TlSe-type TlS
functional: r2SCAN
n-type electrical conductivity from AMSET at a carrier density of 10¹⁹ cm⁻³ and T = 300 K: 201 S/cm